Calculated properties

| Formula | Space group | System | Theory | Remark | Result |
|---|---|---|---|---|---|
| Sc2AgAsSe2 | I-4m2 | uniaxially strained by +3% along [100] | revTPSS | - | calculated bandgap 1.05 eV |
| Ta3TeI7 | P3m1 | - | r²SCAN+rVV10 | - | electric field gradient Vzz at Ta -18.0 ×10²¹ V/m²; η of the EFG at Ta 0.07; absolute value of the nuclear quadrupole coupling constant of tantalum 1378 MHz; highest pure quadrupole resonance frequency of tantalum 295 MHz; electric field gradient Vzz at Te -0.32 ×10²¹ V/m²; η of the EFG at Te 0.00 |
| Cr5Rh6Ir | Immm | - | r2SCAN meta-GGA | - | minimum Cr–Rh interatomic distance 2.64 Å; minimum Cr–Ir interatomic distance 2.66 Å |
| Ag3Ga2Al4 | P-1 | - | r2SCAN meta-GGA | - | electric field gradient Vzz at Ga -2.55 ×10²¹ V/m²; η of the EFG at Ga 0.78; absolute value of the nuclear quadrupole coupling constant of gallium 10.5 MHz; highest pure quadrupole resonance frequency of gallium 5.78 MHz |
| InSbS4 | P2/m | - | r²SCAN+rVV10 | - | single-crystal elastic constant C44 10.1 GPa; single-crystal elastic constant C55 8.6 GPa; single-crystal elastic constant C66 43.2 GPa; single-crystal elastic constant C15 0.5 GPa; single-crystal elastic constant C25 -2.0 GPa; single-crystal elastic constant C35 0.6 GPa |
| SnSi3Ge4 | P3m1 | under an applied pressure of 1.5 GPa | DFT-LDA | - | average volume per atom 22.4 A^3/atom |
| Fe10OF19 | Amm2 | - | r²SCAN+U | - | mean Bader charge on iron atoms 1.65 e; mean Bader charge on oxygen atoms -1.22 e; mean Bader charge on fluorine atoms -0.80 e |
| t-aluminium trifluoride | - | calculated at 600 K | r2SCAN meta-GGA | - | 50% quantile of the κL-weighted phonon frequency distribution 103 1/cm; 90% quantile of the κL-weighted phonon frequency distribution 442 1/cm |
| double perovskite WMgGdNaO6 | - | - | r²SCAN and HSE06 | - | single-crystal elastic constant C11 242 GPa; single-crystal elastic constant C12 94.4 GPa; single-crystal elastic constant C13 91.9 GPa; single-crystal elastic constant C22 232 GPa; single-crystal elastic constant C23 90.3 GPa; single-crystal elastic constant C33 229 GPa |
| C10H16CoO10 | P-1 | - | r²SCAN+U+rVV10 | - | mean onsite force constant of the cobalt atoms 206 N/m; mean onsite force constant of the hydrogen atoms 243 N/m; mean onsite force constant of the carbon atoms 810 N/m; mean onsite force constant of the oxygen atoms 494 N/m |
| NiLaGe3 | Cmmm | - | r2SCAN meta-GGA | - | reflectivity (450 nm) 43 %; reflectivity (550 nm) 52 %; reflectivity (633 nm) 54 %; reflectivity (650 nm) 54 % |
| UCa4N4 | C2/m | - | r2SCAN meta-GGA | - | energy above the ground-state hull 26 meV/atom; crystal binding energy relative to isolated atoms 4.99 eV per atom; mass per unit volume 4.91 g/cm³; ΔEf with SOC -1.346 eV per atom |
| InTi4N2S | P-6m2 | (11-20)-plane biaxial strain: +2.4%, cell clamped out of plane | MVS | - | density of electronic states g(E) within roughly 0.2 eV on either side of the Fermi level 0.548 states/eV per atom |
| Al4NiY3 | Im-3m | - | WC | doubtful: it includes the strain energy of another functional's geometry | mixing enthalpy with respect to Pm-3m YAl and Pm-3m NiAl 303.9 meV/atom |
| C7H16NPSi | P21/m | - | r²SCAN+rVV10 shifted to the HSE06 gap | - | long-wavelength index of refraction 1.69; ε_inf 2.87; refractive index at 589 nm 1.74; Δn (long-wavelength limit) 0.289; optical anisotropy Δn (589 nm) 0.347; Abbe number 23 |
| Li2DySbS4 | P2/m | - | r2SCAN meta-GGA | - | minimum Li–S interatomic distance 2.71 Å; minimum Dy–S interatomic distance 2.73 Å; minimum Sb–S interatomic distance 2.74 Å |